[r²SCAN+D3(BJ)] Cd2NF (I4_1/amd): unit cell volume = 230.9 Å³, number of formula units Z = 4
[DFT (LDA)] BN (P-6m2): cell volume V (4 atoms) = 34.36 Å³